Simulation summary

Within r2SCAN, a complex of P substituting for Si and a N vacancy (P_Si–V_N) in β-Si₃N₄ (space group No. 176) (remark: P_Si–v_N can rearrange into a lower defect) is found to have a transition level above valence band (+2/0) of 1.13 eV and a transition level above valence band (0/-3) of 3.49 eV.
Within r2SCAN+rVV10 with HSE06 band edges, F substituting for Se (F_Se) in rhombohedral ordered Hg₀.₅Cd₀.₅Te₀.₅Se₀.₅ (space group No. 160) is found to have a transition level above valence band (+1/-1) of 0.28 eV and a transition level below conduction band (+1/-1) of 0.12 eV.
Within HSE06, a complex of interstitial H and interstitial H (Hᵢ–Hᵢ) in polar orthorhombic HfO₂ (space group No. 29) is found to have a transition level above valence band (+2/0) of 3.83 eV, a transition level below conduction band (+2/0) of 2.25 eV, a transition level above valence band (0/-2) of 4.08 eV and a transition level below conduction band (0/-2) of 2.01 eV.
Within r2SCAN, C substituting for B (C_B) in h-BN (space group No. 194) is found to have a transition level above valence band (+1/0) of 3.06 eV and a transition level above valence band (0/-1) of 4.78 eV.
Within r2SCAN with HSE06 band edges, Cl substituting for O (Cl_O) in cubic MgO (space group No. 225) (remark: further charges may be stable) is found to have a transition level above valence band (+1/0) of 6.49 eV and a transition level below conduction band (+1/0) of 0.05 eV.
Within HSE06, an O vacancy (V_O) in monoclinic Sr₄AlNbO₈ (space group No. 14) (site 4e at 0.05 0.71 0.87) (remark: further charges may be stable) is found to have a transition level above valence band (+2/+1) of 3.36 eV and a transition level below conduction band (+2/+1) of 1.25 eV.
Mg substituting for Al (Mg_Al) in non-crystalline O₆₀Al₄₀ (mean over sites) was studied in HSE06 (remark: this method failed its lab check; a learned potential made the glass; the carrier often lies away from the defect), where its transition level above valence band (0/-1) equals 0.91 eV and its transition level below conduction band (0/-1) equals 4.55 eV.
Within r2SCAN+rVV10 with HSE06 band edges, F substituting for S (F_S) in hexagonal ZrS₂ (space group No. 186) (site 2a at 0 0 0.12) is found to have a transition level above valence band (+1/0) of 1.76 eV and a transition level below conduction band (+1/0) of 0.02 eV.
Interstitial H (Hᵢ) in tetragonal Ba₂OTe (space group No. 129) was studied in HSE06, where its transition level above valence band (+1/-1) equals 2.21 eV and its transition level below conduction band (+1/-1) equals 0.39 eV.
Within HSE06, N substituting for Te (N_Te) in orthorhombic CsHoZnTe₃ (space group No. 63) (site 8f at 0 0.38 0.56) (remark: 4f levels left out) is found to have a transition level above valence band (+1/-1) of 0.27 eV and a transition level below conduction band (+1/-1) of 1.80 eV.